{"compound": "Sn₂CaSrO₆", "space_group": "Fm-3m", "method": "PET-MAD-S 1.6 (machine-learned potential)", "cell volume (40 atoms) [Å³]": 527.7, "volume per atom [Å³]": 13.19}
{"compound": "InPdLi₂", "space_group": "F-43m", "method": "PET-MAD-S 1.6 (machine-learned potential)", "unit cell volume [Å³]": 256.5, "number of formula units Z": 4}
{"compound": "TcLiP", "space_group": "P4/nmm", "method": "PBEsol", "volume of the conventional unit cell (6 atoms) [Å³]": 90.96}
{"compound": "TiLi₂F₆", "space_group": "P4₂/mnm", "method": "r2SCAN", "unit cell volume (18 atoms) [Å³]": 187.9}
{"compound": "Pd₅Ca₂P₂", "space_group": "P4/mmm", "method": "r2SCAN", "unit-cell volume [Å³]": 150.0, "number of formula units Z": 1}
{"compound": "Fe₄Y₄BC₃", "space_group": "I4mm", "method": "r²SCAN+rVV10", "cell volume [Å³]": 357.7, "number of formula units Z": 2}
{"compound": "Mn₆YSi₆", "space_group": "P6/mmm", "method": "r2SCAN", "conventional cell volume (Z = 1) [Å³]": 174.5}
{"compound": "MoVS₂Se₂", "space_group": "P-6m2", "method": "PBE+D3(BJ)", "conventional cell volume [Å³]": 109.1, "number of formula units Z": 1, "volume per atom [Å³]": 18.19}
{"compound": "CaNa₂Sb₂", "space_group": "P4₂/mnm", "method": "PBE", "volume of the conventional unit cell (Z = 4) [Å³]": 606.8}
{"compound": "TiV2SnS8", "space_group": "P2/m", "method": "HSE06+D3(BJ)", "volume of the conventional unit cell [Å³]": 219.0, "number of atoms in the cell": 12, "volume per atom [Å³]": 18.25}
{"compound": "HfSi", "space_group": "P6₃/mmc", "method": "PBE", "conventional cell volume [Å³]": 80.61, "number of formula units Z": 2}
{"compound": "CdWN2", "space_group": "P63/mmc", "method": "PET-OMAD-S (machine-learned potential)", "volume of the conventional unit cell [Å³]": 89.48, "number of atoms in the cell": 8, "volume per atom [Å³]": 11.19}
{"compound": "InY₃O", "space_group": "Pm-3m", "method": "r2SCAN", "unit-cell volume [Å³]": 108.7, "number of formula units Z": 1, "volume per atom [Å³]": 21.73}
{"compound": "Ru₂GeSi", "space_group": "P2₁", "method": "LDA", "volume of the conventional unit cell [Å³]": 106.0, "number of atoms in the cell": 8}
{"compound": "BiScO4", "space_group": "I41md", "method": "r2SCAN", "unit cell volume [Å³]": 311.0, "number of formula units Z": 4}
{"compound": "Ta2V2WMo", "space_group": "P4mm", "method": "r2SCAN", "unit cell volume (6 atoms) [Å³]": 93.77}
{"compound": "SnGeO₂", "space_group": "P4mm", "method": "rVV10", "volume of the conventional unit cell (4 atoms) [Å³]": 67.22}
{"compound": "Pt₃GeBi₅", "space_group": "P31m", "method": "optB86b-vdW", "cell volume V [Å³]": 225.1, "number of atoms in the cell": 9}
{"compound": "CrP", "space_group": "Cmcm", "method": "PET-OMat-S (machine-learned potential)", "unit cell volume [Å³]": 95.09, "number of atoms in the cell": 8, "volume per atom [Å³]": 11.89}
{"compound": "Ga₆N₃PAs₂", "space_group": "P31m", "method": "PBEsol", "cell volume V (Z = 1) [Å³]": 195.0, "volume per atom [Å³]": 16.25}
{"compound": "SrLa2AlO", "space_group": "P4/mmm", "method": "r²SCAN+rVV10", "cell volume V (Z = 1) [Å³]": 128.7}
{"compound": "HfNI", "space_group": "R-3m", "method": "r²SCAN+D4", "unit cell volume (hexagonal axes, 18 atoms) [Å³]": 376.2}
{"compound": "UCr₂O₉", "space_group": "P-1", "method": "r²SCAN+rVV10", "unit-cell volume [Å³]": 367.2, "number of formula units Z": 2}
{"compound": "KNO2", "space_group": "C2", "method": "GAM", "unit cell volume (8 atoms) [Å³]": 149.9}